DFT results

Task: estimate the r²SCAN+rVV10 result for the CdZn2I6(11-1) surface (Pc, no. 7).
Answer: specific surface energy 0.15 J/m²

Task: estimate the r²SCAN+U and HSE06 result for hollandite-type manganese dioxide.
Answer: high-frequency dielectric constant 6.24, ionic dielectric constant 6.37, optical refractive index 2.50, birefringence δ 0.359, sub-bandgap reflectance 0.183 and electronic contribution to the polarizability 5.13 Å³ per formula unit
When MnO2 (pyrolusite, P42/mnm) is measured, the refractive index is 2.4 (at 589 nm).